Q: What does SevenNet-l3i5 (machine-learned potential) give for Y4CoNi3Ga8 in Cm?
A: The unit cell volume (32 atoms) is 557.6 Å³ and the volume per atom is 17.43 Å³.